Calculations on Ti4CoAg3 [P4/mmm] with PET-OMat-S (machine-learned potential) yield a cell volume V of 129.6 Å³ and a number of formula units Z of 1.
With DFT-PBEsol, we obtain for Cd3ZnTe4 [I-42m] a cell volume V of 519.5 Å³ and a number of atoms in the cell of 16.